First-principles data

monoclinic Al$_2$NbSbO$_8$ [Cm, No. 8] by r2SCAN -> formation enthalpy -2.64 eV/atom
hexagonal Li$_2$BeTeBr$_2$ [P6$_3$mc, No. 186] by r2SCAN -> formation enthalpy -1.27 eV/atom
B2 MgRh by r2SCAN -> formation enthalpy -0.48 eV/atom
cubic Ca$_7$Se$_6$Cl$_2$ [Fm$\bar{3}$m, No. 225] by r2SCAN+rVV10 -> formation enthalpy -2.24 eV/atom
orthorhombic Lu$_2$H$_2$SeI$_2$ [Imm2, No. 44] by r2SCAN+D3 -> formation enthalpy -1.27 eV/atom
cubic trizinc diantimonide [Pn$\bar{3}$m, No. 224] by PBEsol -> formation enthalpy 0.18 eV/atom; vs lab value: Zn3Sb2 (phase not stated): formation enthalpy = -30.5 kJ/mol (298 K)
tetragonal Hf$_2$IrSi$_2$ [P4/mbm, No. 127] by PBEsol -> formation enthalpy -1.03 eV/atom
tetragonal Ga$_2$AlPN$_2$ [I$\bar{4}$m2, No. 119] by PBEsol -> formation enthalpy -0.64 eV/atom
orthorhombic CaTiN$_2$ [Pmmn, No. 59], spin polarization neglected by r2SCAN -> formation enthalpy -1.64 eV/atom
triclinic HfClF$_3$ [P$\bar{1}$, No. 2] by rev-vdW-DF2 -> formation enthalpy -3.36 eV/atom
tetragonal LiBGeSe$_4$ [I$\bar{4}$, No. 82] by PBEsol -> formation enthalpy -0.43 eV/atom
monoclinic W$_2$O$_3$I$_4$ [C2/m, No. 12] by HSE06+D3 -> formation enthalpy -0.97 eV/atom
monoclinic MgCd$_4$HgS$_6$ [Cm, No. 8] by r2SCAN -> formation enthalpy -0.84 eV/atom
hexagonal CaAgSn [P$\bar{6}$m2, No. 187] by r2SCAN -> formation enthalpy -0.56 eV/atom
orthorhombic MgNiSiO$_4$ [Imma, No. 74] by r2SCAN+U -> formation enthalpy -2.59 eV/atom
tetragonal LiTlCl$_4$ [P$\bar{4}$2c, No. 112] by HSE06 -> formation enthalpy -1.15 eV/atom
CaMg2N2 [P-3m1] by PET-OMat-S (machine-learned potential) -> formation enthalpy -0.84 eV/atom
trigonal RbBiMgMnO$_6$ [P312, No. 149] by r2SCAN+rVV10 -> formation enthalpy -1.86 eV/atom
monoclinic Na$_8$Ir(HF$_2$)F$_{10}$ [C2/m, No. 12] by r2SCAN -> formation enthalpy -2.54 eV/atom
hexagonal sodium hydrogen phosphoramidate [P6$_3$, No. 173] by r2SCAN -> formation enthalpy -1.53 eV/atom
rhombohedral GaAl$_3$P$_2$Se$_2$ [R3m, No. 160] by optB86b-vdW -> formation enthalpy -0.64 eV/atom
cubic Ni$_3$VTe$_4$ [P$\bar{4}$3m, No. 215] by r2SCAN -> formation enthalpy -0.26 eV/atom
tetragonal MoNi$_4$Be$_5$ [P4/mmm, No. 123] by r2SCAN -> formation enthalpy -0.36 eV/atom
Ru2MnSb [Fm-3m] by r2SCAN -> formation enthalpy -0.24 eV/atom